With r2SCAN meta-GGA, we obtain for the (001) facet of Ti$_{4}$TaN$_{4}$ (titanium tantalum nitride) in I4/m, no. 87 (Ti$_{4}$TaN$_{4}$-terminated, with Ti$_{4}$TaN$_{4}$ beneath) a surface energy per unit area of 1.65 J m-2.

With r2SCAN meta-GGA, we obtain for BaAuAl$_{6}$ intermetallic in P4/mmm, no. 123 a V/N of 21.2 Å^3/atom.

Calculations on LuScS$_{2}$Cl$_{2}$ in Pmm2, no. 25 with r²SCAN+rVV10 yield a V/N of 24.1 Å^3/atom.

With r²SCAN+rVV10, we obtain for AlSb(110)/CdAs$_{2}$(110) a work of separation W$_{sep}$ of 0.46 J m-2, a shortest distance across the interface of 2.71 Å and an interfacial dipole shift of 0.17 eV.

Calculations on VRh$_{2}$Ni intermetallic in P4/mmm, no. 123 (lattice parameters set to TiRh$_{2}$Ni values) with r2SCAN meta-GGA (remark: doubtful) yield a magnetic moment of 0.16 Bohr magnetons per atom.

With HSE06 hybrid DFT, we obtain for ordered Cs$_{0.5}$Rb$_{0.5}$InCl$_{4}$ in I$\bar{4}$, no. 82 a calculated E$_{g}$^dir of 5.19 eV and a calculated E$_{g}$ (with SOC) of 5.17 eV.

Calculations on ScZn2SbO6 in R3 with r2SCAN meta-GGA (remark: without LO-TO splitting) yield a highest phonon wavenumber at q = 0 (without LO–TO splitting) of 720 cm⁻¹.

Calculations on Sr$_{2}$Te$_{2}$S$_{5}$ in P$\bar{1}$, no. 2 with r²SCAN+rVV10 yield a C$_{45}$ of 0.0 GPa, a C$_{46}$ of 0.0 GPa and a C$_{56}$ of 4.6 GPa.

With r²SCAN+U, we obtain for GdMo$_{16}$O$_{44}$ (gadolinium molybdenum oxide) in P1, no. 1 an electron density-of-states effective mass of 2.3 m0, a N$_{C}$ (300 K) of 8.7e+19 per cm³, an energy separation to the next conduction band of the same spin of 0.09 eV, a separation between E$_{c}$↑ and E$_{c}$↓ of 0.07 eV, an effective hole mass of 2.2 m0 and a m$_{h}$* (DOS) of 3.7 m0.

With r²SCANh, we obtain for PbHg$_{3}$S$_{2}$Te$_{2}$ in Amm2, no. 38 a V/N of 30.9 Å^3/atom.

Calculations on Ca2Au6Sn in P-3m1 with r2SCAN meta-GGA yield a shortest Au–Sn bond length of 2.74 Å and a shortest Ca–Au bond length of 3.17 Å.

Calculations on ordered Sn$_{0.5}$Ge$_{0.5}$AsSe in Pnna, no. 52 with rVV10 (remark: doubtful) yield an electron band mass of 0.35 m0.

Calculations on the (100) facet of YCo$_{2}$Si$_{2}$ (yttrium cobalt silicide) in I4/mmm, no. 139 (film thickness 5.7 Å) with r2SCAN meta-GGA yield a WF of 4.17 eV.

Calculations on Sr$_{12}$Bi$_{4}$PN$_{3}$ in Im$\bar{3}$m, no. 229 with r²SCAN+rVV10 yield an average net Bader charge per Sr atom of 1.36 e, an average net Bader charge per Bi atom of -2.04 e, an average net Bader charge per P atom of -2.06 e and an average net Bader charge per N atom of -2.05 e.

Calculations on Y$_{3}$TaSe$_{7}$ (yttrium tantalum selenide) in Cmcm, no. 63 with DFT (PBEsol) yield a softest optical mode frequency at q = 0 (negative if unstable) of -89.38 cm⁻¹.

With r²SCAN+U, we obtain for KVP4O12 in C2/m a magnetic moment on the vanadium atom of 1.55 μB.

Calculations on scandium thiophosphate (ScPS$_{4}$) in P$\bar{1}$, no. 2 (at a temperature of 600 K) with r²SCAN+rVV10 yield a κ$_{L}$ of 1.7 W/m-K, a lattice contribution to thermal conductivity in the isotopically pure limit of 1.7 W/m-K, a phonon thermal conductivity for a grain size of 100 nm of 1.4 W/m-K, a lattice thermal diffusivity of 0.97 mm²/s, an isochoric heat capacity Cv of 1.80 MJ/(m³ K) and an anharmonic phonon line width in % of frequency (heat-capacity-weighted average) of 3.9.

Calculations on Zr$_{3}$O$_{3}$N$_{2}$ in Cm, no. 8 with r2SCAN meta-GGA yield a mean vibrational wavenumber of the Zr sublattice of 226 cm⁻¹, a mean vibrational wavenumber of the O sublattice of 415 cm⁻¹ and a mean vibrational wavenumber of the N sublattice of 536 cm⁻¹.

Calculations on a film of Ba$_{3}$Mo on amorphous Al$_{2}$O$_{3}$ with r2SCAN meta-GGA (remark: a learned potential made the glass) yield a workfunction of the detached gate metal of 2.33 eV.

Calculations on Ba3Sr in P-6m2 with r2SCAN meta-GGA yield a V/N of 63.6 Å^3/atom.

Calculations on KLiTlTaSe$_{4}$ in I222, no. 23 with DD-r²SCANH yield a calculated direct gap E$_{g}$,dir of 3.350 eV.

With r2SCAN meta-GGA, we obtain for Zr$_{2}$Mn$_{3}$Fe intermetallic in C2, no. 5 a formation energy from the elements of -0.10 eV atom⁻¹.

With r2SCAN meta-GGA, we obtain for ScV2Fe9 in R-3m a magnetic moment of 1.32 Bohr magnetons per atom.

With r²SCAN+rVV10 shifted to the HSE06 gap, we obtain for AcHBr$_{2}$ in P6$_{3}$/mmc, no. 194 a refractive index perpendicular to the c axis at 589 nm of 2.03 and a n (E ∥ c, λ = 589 nm) of 1.95.